crystal; space group; case; functional; mean lattice thermal conductivity at 300 K by the Boltzmann equation in r2SCAN [W/(m K)]; lattice thermal conductivity in its worst direction at 300 K by the Boltzmann equation in r2SCAN [W/(m K)]; ratio of the best direction's lattice thermal conductivity to the worst's at 300 K by the Boltzmann equation in r2SCAN; mean width of the phonons, as a share of their frequency, at 300 K by the Boltzmann equation in r2SCAN [%]; share of the lattice thermal conductivity that is tunnelling between modes at 300 K by the Boltzmann equation in r2SCAN [%]
Cu₃Au₃Ta₂Te₈; R3m; temperature: 300; Boltzmann equation in r²SCAN; 1.81; 1.79; 1.03; 2.62; 2.83